Compound  Functional  Shortest interatomic distance across the interface [Å]
Pnma GeS(100) on P63/mmc Mg3BN3(10-12)  r2SCAN+rVV10  1.90
P43212 Y2Ge2O7(100) on P63/mmc SrIn2P2(0001)  r2SCAN+rVV10  2.04